formula & symmetry & case & theory & result \\
\hline
O1 Sc4 Zr1 & #15 & +3% axial strain in the [100] direction & r2SCAN & longest distance from Sc to its first shell of neighbours 2.293 Å; mean transverse strain -0.735 % \\
Ba3 Bi4 Sc2 & #12 & biaxially strained by +0.75% in the (100) plane & r2SCAN & longest distance from Sc to its first shell of neighbours 3.021 Å; strain normal to the (100) plane -0.576 % \\